DFT results

AgCu2AsS4 (space group I-42m), holes; r2SCAN + SOC (remark: The undoped crystal's own electrons and holes change the coefficient by 10 μV/K or more up to 10¹⁹ per cm³ at 600 K and up to 10²⁰ at 900 K, and the second set's often at heavier doping and lower temperature too. Those values hang on the gap, and on giving electrons and holes the same relaxation time. r2SCAN usually makes a gap too narrow. HSE06 gives these bands a gap of 1.21 eV); highest power factor over relaxation time (with a coefficient of at least 100 microvolt per K, 300 K) 16 ×10¹⁰ W/(m K² s)
CdCu$_2$S$_4$Si (space group I$\bar{4}$2m, #121), electron carriers; r2SCAN + SOC; highest power factor over relaxation time (with a coefficient of at least 100 microvolt per K, 600 K) 5.1 ×10¹⁰ W/(m K² s); highest power factor over relaxation time (with a coefficient of at least 100 microvolt per K, 900 K) 9.9 ×10¹⁰ W/(m K² s)
CH$_4$N$_3$Rb (space group Pnma, #62), electron carriers; r2SCAN + SOC; highest power factor over relaxation time (300 K) 23 ×10¹⁰ W/(m K² s); highest power factor over relaxation time (600 K) 41 ×10¹⁰ W/(m K² s); highest power factor over relaxation time (900 K) 51 ×10¹⁰ W/(m K² s)
half-Heusler BiPdSc (space group F$\bar{4}$3m, #216), electron carriers; HSE06 + SOC; highest power factor over relaxation time (300 K) 23 ×10¹⁰ W/(m K² s); highest power factor over relaxation time (600 K) 56 ×10¹⁰ W/(m K² s); highest power factor over relaxation time (900 K) 93 ×10¹⁰ W/(m K² s)